First-principles data

When monoclinic In3 Mn1 O8 Sr2 (P21) is calculated with PBE+U, the unit-cell volume is 430.1 Å³ and the number of atoms in the cell is 28.
We ran HSEsol on orthorhombic As6 Ba3 Cu2 Mg1 Mn6 Te2 (Imm2) and found that its volume of the unit cell is 934.8 Å³ and its number of atoms in the cell is 40.
When pyrite-type osmium disulfide is calculated with BLYP, the unit cell volume (Z = 4) is 195.0 Å³.
We ran MACE-MPA-0 (machine-learned potential) on Ca3La4 (I4/mmm) and found that its unit cell volume (14 atoms) is 549.2 Å³.
When tetragonal Fe4 Ga1 Ge1 Ni2 (P-4m2) is calculated with r2SCAN, the conventional cell volume is 93.86 Å³ and the number of atoms in the cell is 8.
We ran PBEsol on Ir2NbAl (Fm-3m) and found that its conventional cell volume (16 atoms) is 240.6 Å³.
We ran rMS-RPBEl on TiNi2Al5 (P2/m) and found that its conventional cell volume is 114.4 Å³ and its number of atoms in the cell is 8.
We ran r2SCAN on bcc tin and found that its volume of the conventional unit cell is 53.93 Å³ and its number of atoms in the cell is 2.
When In2AlAs2Sb (Imm2) is calculated with PET-OMAD-S (machine-learned potential), the cell volume V (12 atoms) is 340.7 Å³ and the volume per atom is 28.39 Å³.
When CePd2P2 (I4/mmm) is calculated with PBE, the conventional cell volume (Z = 2) is 171.1 Å³.
We ran r2SCAN on orthorhombic Au4 La2 Ni3 (Fmmm) and found that its volume of the conventional unit cell is 661.7 Å³, its number of formula units Z is 4 and its volume per atom is 18.38 Å³.
When monoclinic Li1 Lu1 O8 W2 (P2/c) is calculated with r2SCANh, the cell volume (Z = 2) is 270.0 Å³ and the volume per atom is 11.25 Å³.
We ran r2SCAN on monoclinic Nb2 O11 U2 (C2/m) and found that its unit cell volume (30 atoms) is 406.2 Å³.
We ran r2SCAN+rVV10 on BaCu2ThSe4 (P-3m1) and found that its unit cell volume (Z = 1) is 207.8 Å³ and its volume per atom is 25.98 Å³.
When ReMn7Co16Si8 (Fm-3m) is calculated with r2SCAN, the unit cell volume is 1416 Å³ and the number of atoms in the cell is 128.
When triclinic Au3 F32 Mo4 (P-1) is calculated with r2SCAN+U, the conventional cell volume is 736.3 Å³ and the number of formula units Z is 1.
We ran r2SCAN+rVV10 on monoclinic Ba2 Cl8 Np1 (C2/m) and found that its unit cell volume is 591.8 Å³, its number of atoms in the cell is 22 and its volume per atom is 26.90 Å³.
We ran PBE on C54 titanium disilicide (Fddd) and found that its unit cell volume (Z = 8) is 341.7 Å³ and its volume per atom is 14.24 Å³.
We ran LDA on LiNO3 (R-3c) and found that its unit-cell volume (hexagonal axes, Z = 6) is 261.3 Å³.
We ran r2SCAN on SrGa2O4 (C2) and found that its volume of the conventional unit cell is 407.7 Å³ and its number of formula units Z is 4.
When vacancy-ordered double perovskite cesium hexachlorostannate (Fm-3m) is calculated with PET-OMAD-S (machine-learned potential), the unit cell volume is 1108 Å³ and the number of atoms in the cell is 36.
We ran r2SCAN on AuCuZnAl (F-43m) and found that its cell volume (Z = 4) is 228.8 Å³.
We ran r2SCAN on ZrAl (P-6m2) and found that its volume of the conventional unit cell is 269.6 Å³ and its number of atoms in the cell is 14.
We ran r2SCAN on rhombohedral Hg1 Li2 Mg1 N2 (R3m) and found that its unit cell volume (hexagonal axes) is 210.6 Å³, its number of formula units Z is 3 and its volume per atom is 11.70 Å³.
We ran PBEsol on rhombohedral Si2 Sn3 (R3m) and found that its cell volume V (hexagonal axes) is 853.3 Å³ and its number of formula units Z is 6.
We ran PBE on beta-triniobium octabromide and found that its unit-cell volume (hexagonal axes) is 1938 Å³, its number of atoms in the cell is 66 and its volume per atom is 29.36 Å³.
When AgCo (P-6m2) is calculated with PBE, the unit cell volume (Z = 1) is 29.23 Å³.
When cubic Co1 Mg1 Sb1 (F-43m) is calculated with HISS, the unit cell volume (Z = 4) is 209.9 Å³ and the volume per atom is 17.49 Å³.
We ran r2SCAN on tetragonal Ge1 Ni1 Pd1 (P4/nmm) and found that its cell volume V is 80.94 Å³ and its number of formula units Z is 2.
When orthorhombic Se1 Si1 Zr3 (Cmcm) is calculated with HSE06, the volume of the unit cell is 410.1 Å³, the number of formula units Z is 4 and the volume per atom is 20.51 Å³.
When rutile-type silica is calculated with r2SCAN, the conventional cell volume is 46.74 Å³ and the number of formula units Z is 2.
When monoclinic C1 Ge1 Si6 (Pm) is calculated with GFN1-xTB (tight binding), the volume of the unit cell (Z = 2) is 304.8 Å³ and the volume per atom is 19.05 Å³.